First-principles data

Crystal  Symmetry  Method  Remark  Magnetic moment [μB per formula unit]
ScTi$_2$Sn  Cmcm  r²SCAN+rVV10  -  0.00
LaNiP  P6$_3$/mmc  DFT-r2SCAN  -  0.00
In$_4$Bi$_3$Sb  P$\bar{4}$3m  r²SCAN+rVV10  -  0.00
BNI  Cmc2$_1$  rev-vdW-DF2  -  0.00
Ac$_2$BiPo  R$\bar{3}$m  DFT-r2SCAN  -  0.00
TiNb2O6  P42/mnm  r²SCAN+U+rVV10  -  0.00
Ca$_4$Bi$_2$O$_9$  P6$_3$/m  DFT-r2SCAN  -  0.00
K$_3$CeSc$_2$S$_6$  C2/m  DFT-r2SCAN  -  1.00
Ca$_3$Co$_4$P$_4$  I$\bar{4}$3m  DFT-r2SCAN  -  2.02
CoPdNi2N  P4/mmm  HSE12s  -  3.99
YCo$_3$  R$\bar{3}$m  vdW-DF-cx  -  3.24
Sc$_3$BiO  Pm$\bar{3}$m  r²SCANh  the magnetic order is undecided  3.67